Computed values

- NaLiNiF6 (space group P312, No. 149): r²SCAN+U net moment 0.00 μB/formula unit